When WCoNi4 (space group C2/m) is calculated with r2SCAN, the site-projected magnetic moment of Co is 1.93 μ_B.
We ran rVV10 on InGa5Se5S (space group Cm) (at 4 GPa) and found that its lowest zone-center optical phonon frequency (negative if imaginary) is 50.56 cm^-1.
We ran HSEsol+SOC on CsCl-type LaIn (space group Pm-3m) and found that its bulk modulus B_0 is 56 GPa.
When Tl3Pu2O7 (space group Cmmm, #65) is calculated with r2SCAN+rVV10, the average Bader charge of Tl is 0.76 e, the average Bader charge of Pu is 2.59 e and the average Bader charge of O is -1.06 e.
When PbMg2F6 (space group P4/mmm, #123) is calculated with HSE06, the theoretical bandgap is 6.74 eV.
When ZnIn2SnAs4 (space group I-42m) is calculated with r2SCAN+SOC (remark: The undoped crystal's own electrons and holes change the coefficient by 10 μV/K or more up to 10¹⁸ per cm³ at 300 K, up to 10¹⁹ at 600 K and up to 10¹⁹ at 900 K, and the second set's often at heavier doping and lower temperature too. Those values, of which some even have their sign reversed, hang on the gap, and on giving electrons and holes the same relaxation time. r2SCAN usually makes a gap too narrow. HSE06 gives these bands a gap of 0.49 eV), the n_i(300 K) is 5.2e+16 cm^-3, the n_i(600 K) is 6.6e+17 cm^-3 and the n_i(900 K) is 2.4e+18 cm^-3.
We ran r2SCAN on BaAgCuPb2 (space group P4/nmm) and found that its average volume per atom is 26.7 Å³/atom.
We ran r2SCAN with HSE06 band edges on interstitial N in YWN3 (space group P2_1/m, #11) (remark: further charges may be stable) and found that its number of unpaired electrons in the +3 charge state is 0.00, its number of unpaired electrons in the 0 charge state is 1, its number of unpaired electrons in the -1 charge state is 0.00 and its number of unpaired electrons in the -3 charge state is 0.00.
We ran HSE06 on MnGa2F6(11-1) surface (space group C2/c, #15) (F (out of GaF4) termination above Ga, GaF3 (out of GaF4) and F, from the bulk band edges) and found that its surface ionization potential (IP) is 8.05 eV.
When Gd4B4O11F2 (space group C2/c, #15) is calculated with r2SCAN, the formation energy relative to the convex hull is 16 meV atom⁻¹, the cohesive energy of the solid is 6.89 eV per atom and the crystallographic density D_x is 6.80 g/cm³.
We ran r2SCAN on Sc5Al3C4 (space group P4/mbm, #127) (remark: metallic, and in good metals electrons carry most of the heat) and found that its bulk modulus divided by modulus of rigidity is 1.41, its v_l is 8.54 km s⁻¹, its transverse wave speed c_T is 5.16 km s⁻¹, its mean sound velocity v_m is 5.71 km s⁻¹, its Θ_D is 695 K and its minimum phonon thermal conductivity is 1.8 W m⁻¹ K⁻¹.
When FeSbO2F2 (space group C2/c, #15) is calculated with r2SCAN+U, the root mean square displacement (RMSD) of O along the crystallographic a axis at 298 K is 0.073 Å, the root mean square displacement (RMSD) of O along the crystallographic b axis at 298 K is 0.103 Å, the root-mean-square displacement of oxygen along the c axis at 298 K is 0.084 Å, the root mean square displacement (RMSD) of F along the crystallographic a axis at 298 K is 0.105 Å, the root mean square displacement (RMSD) of F along the crystallographic b axis at 298 K is 0.104 Å and the root-mean-square displacement of fluorine along the c axis at 298 K is 0.100 Å.
When Sc4RhIr3 (space group I4/mmm, #139) is calculated with r2SCAN, the small-sphere absorption in water over the 400–700 nm range is 24 μm²/μm³ and the small-sphere absorption in water over the 700–1350 nm range is 3.9 μm²/μm³.
When FeNi2PtN (space group P4/mmm) is calculated with r2SCAN, the N-site V_zz is -0.84 ×10²¹ V/m², the (V_xx − V_yy)/V_zz at the N site is 0.00, the N NQCC (absolute value) is 0.414 MHz and the frequency of the uppermost N NQR line is 0.311 MHz.
When the (001) surface of Mg(H2SO4)2(HSO4)2 (space group P21/c) (ending in O over H (out of HO2), 2 O (out of HO2), H (out of HO), O, half a plane of S, O (out of HO), O, H (out of HO2), 2 O (out of HO2) and Mg) is calculated with r2SCAN+rVV10, the energy of occupied surface states above the valence band maximum is 1.85 eV and the average surface stress (f_xx + f_yy)/2 (positive in tension) is 0.2 N/m.
We ran r2SCAN on Pd3CuZn6 (space group P2_1/m, #11) and found that its ρ × λ (worst axis) is 15.7 ×10⁻¹⁶ Ω m².
When Li6AsBi (space group P-6m2, #187) is calculated with PBEsol, the lowest zone-center optical phonon frequency (negative if imaginary) is 58.80 cm^-1.
We ran r2SCAN on YNiRh2Si2 (space group Imma, #74) and found that its free-carrier plasma frequency is 2.96 eV, its root-mean-square Fermi velocity is 4.00 ×10⁵ m/s, its interconnect figure of merit ρλ is 24.1 ×10⁻¹⁶ Ω m², its lowest plasma frequency ω_p is 2.85 eV, its plasma frequency along the direction where it is highest is 3.14 eV and its ρλ product along the best axis is 22.5 ×10⁻¹⁶ Ω m².
When conduction-band electrons in Ba2ZnS3 (space group Pnma, #62) is calculated with r2SCAN+SOC, the maximum S²σ/τ at 300 K is 4.1 ×10¹⁰ W/(m K² s), the maximum S²σ/τ at 600 K is 12 ×10¹⁰ W/(m K² s) and the maximum S²σ/τ at 900 K is 22 ×10¹⁰ W/(m K² s).
We ran r2SCAN on Y2MgCu2 (space group P4/mbm) and found that its L* (CIELAB colour) is 78, its a* is 3, its CIELAB b* (+ yellow, − blue) is 2 and its C*_ab is 4.
We ran r2SCAN on Y3Pd8Cu (space group R3m) and found that its average Bader charge of Y is 1.75 e, its average Bader charge of Pd is -0.64 e and its average Bader charge of Cu is -0.12 e.
We ran r2SCAN on Mg3WIr4 (space group P4/mmm, #123) and found that its single-crystal elastic constant C11 is 371 GPa, its single-crystal elastic constant C12 is 97.7 GPa, its single-crystal elastic constant C13 is 145 GPa, its single-crystal elastic constant C33 is 274 GPa, its single-crystal elastic constant C44 is 130 GPa and its single-crystal elastic constant C66 is 85.0 GPa.
When Cu2MgSn3S8 (space group R-3m) (at 300 K) is calculated with r2SCAN, the phononic part of the thermal conductivity is 1.9 W m⁻¹ K⁻¹, the phonon thermal conductivity of the isotopically pure crystal is 1.9 W m⁻¹ K⁻¹, the phonon thermal conductivity for a grain size of 100 nm is 1.1 W m⁻¹ K⁻¹, the phonon thermal diffusivity D_ph is 1.0 mm²/s, the volumetric heat capacity at constant volume is 1.85 MJ/(m³ K) and the heat-capacity-weighted phonon–phonon linewidth in per cent of frequency is 6.1.
We ran r2SCAN+U+rVV10 on HgInVCl6 (space group C2) and found that its total magnetic moment per atom is 0.00 μ_B/atom.
We ran r2SCAN on Ba4CaInAl5 (space group P-6m2, #187) and found that its In NQCC (absolute value) is 90.9 MHz and its frequency of the uppermost In NQR line is 15.2 MHz.
When NaLiY2F8 (space group Cmcm, #63) is calculated with r2SCAN, the crystallographic density D_x is 3.94 g/cm³.
We ran r2SCAN, harmonic on Ba3ZnAl4 (space group Pmmn, #59) and found that its lowest zone-center optical phonon frequency from r2SCAN (imaginary modes shown as negative) is 28 cm^-1, its highest zone-centre mode frequency from r²SCAN, neglecting LO–TO splitting is 328 cm^-1, its ω_min at cell-doubling q-points (r2SCAN, negative if imaginary) is -12 cm^-1, its largest-magnitude imaginary frequency in the r2SCAN phonon spectrum (shown as negative, 0 if none) is -12 cm^-1 and its max. phonon freq. (r2SCAN) is 329 cm^-1.
We ran MS-B86bl on TaNiGe (space group P63mc) and found that its DOS near E_F (about ±0.2 eV) is 0.466 states/eV per atom.
We ran HSE06 on K2Na2MgZn3P4 (space group Fmm2, #42) (+3% uniaxial deformation along [100], cell otherwise fixed) and found that its nearest-neighbor distance averaged over all atoms is 2.726 Å, its shortest P–X distance (X in the first shell) is 2.460 Å and its d_max from P to its first coordination shell is 2.608 Å.
We ran PET-OMat-S+D3(BJ) (machine-learned potential) on CsAlAsH (space group P3m1, #156) ((0001) plane strained biaxially by +0.8%) and found that its average volume per atom is 24.7 Å³/atom.
We ran r2SCAN+rVV10 on K2TlPaSe4 (space group P2/m) and found that its single-crystal elastic constant C46 is 5.0 GPa.
We ran r2SCAN on Sc2NiPtSb2 (space group Pm, #6) and found that its NN Ni–Sb separation is 2.61 Å, its NN Sc–Ni separation is 2.63 Å, its NN Sc–Pt separation is 2.70 Å and its NN Pt–Sb separation is 2.71 Å.